Calculated properties

| formula | space group | functional | result |
|---|---|---|---|
| PtGeSe₄ | C2/m, no. 12 | r2SCAN+rVV10 and r2SCAN | hole Frohlich coupling 0.430; hole polaron binding 10 meV; mean longitudinal polar phonon 23 meV |
| Rb2HgO2 | I4/mmm | DFT-r2SCAN | hole Frohlich coupling 7.46; mean longitudinal polar phonon 27 meV |
| Zr₂Ni₂GaSb | I4̄2d, no. 122 | DFT-r2SCAN | hole Frohlich coupling 0.306; hole polaron binding 9.8 meV; mean longitudinal polar phonon 32 meV |
| Li₂B₂S₅ | Cmcm, no. 63 | DFT-r2SCAN | hole Frohlich coupling 2.74; hole polaron binding 129 meV; hole polaron mass 4.9 m_e; mean longitudinal polar phonon 45 meV |